Simulation summary

Compound	Space group	Theory	Result
Sr2PdIn6	P-3m1	r2SCAN	volume of the conventional unit cell 237.0 Å³; number of formula units Z 1
HfPd intermetallic	No. 63	r2SCAN	conventional cell volume 147.8 Å³; number of atoms in the cell 8